Calculated properties

Crystal; Space group; Case; Theory; Fe Mössbauer isomer shift with respect to α-iron [mm/s]; Nuclear quadrupole splitting of Fe [mm/s]; EFG V_zz (Fe) [×10²¹ V/m²]; η of the EFG at Fe
SrCa2FeH8; P-3m1; Mössbauer hyperfine parameters of 57Fe; r2SCAN; -0.01; 0.33; 1.97; 0.00
C12H18F12FeN6Sb2; R-3; Mössbauer hyperfine parameters of 57Fe; r2SCAN+rVV10; 0.31; 0.03; 0.173; 0.00